| formula | space group | system | functional | remark | result |
|---|---|---|---|---|---|
| VNi$_{2}$PO$_{7}$ | Cm | parallel spin configuration | PBEsol | - | maximum spin magnetic moment on a single atom 1.539 μB |
| magnesium orthotellurate | R-3 | interstitial O (O$_{\mathrm{i}}$), in the growth environment that most promotes this defect | r²SCAN with HSE06 band edges | - | E$_{form}$ at the VBM (q = +2) 1.52 eV; E$_{form}$ at the VBM (q = +1) 2.04 eV; E$_{form}$ at the VBM (q = 0) 3.38 eV; E$_{form}$ at the VBM (q = -1) 7.24 eV; E$_{form}$ at the VBM (q = -2) 10.24 eV |
| Li4Ta3NbO12 | R3 | at 300 K | r2SCAN | - | phononic part of the thermal conductivity for heat flow along the crystallographic a axis 4.3 W/m·K; b-direction phonon thermal conductivity k$_{ph}$ 4.3 W/m·K; lattice thermal conductivity along the c axis 5.2 W/m·K |
| Cs3RbF4 | I4/mmm | - | r2SCAN | - | electron band mass 0.44 mₑ |
| Fe$_{4}$Ti$_{3}$Zr | P4/mmm | - | r2SCAN | - | average Bader volume per Zr atom 13.8 Å3; average Bader volume per Ti atom 10.6 Å3; average Bader volume per Fe atom 17.4 Å3 |
| CuC$_{3}$NH$_{4}$I | P-1 | N vacancy (V$_{\mathrm{N}}$) | DD-RSH-CAM | - | (0/-) acceptor level above the valence band 2.25 eV; (0/-) acceptor level below the conduction band 1.11 eV |
| C$_{8}$H$_{18}$I$_{4}$Si$_{2}$ | P-1 | - | r²SCAN+rVV10 | - | avg. Bader charge (Si) 1.69 e; avg. Bader charge (C) -0.19 e; avg. Bader charge (H) 0.01 e; avg. Bader charge (I) -0.53 e |
| SrTb2S4 | Pnma | - | r²SCAN shifted to the HSE06 gap | 4f levels left out | calculated onset energy in excess of the band gap E$_{g}$ 0.72 eV; energy at which direct absorption first reaches 10 per micrometre 3.98 eV; 589 nm absorption coefficient due to k-conserving transitions 0.00 per μm; theoretical maximum power conversion efficiency of a 0.5 μm thick solar cell from direct absorption 2.2 % |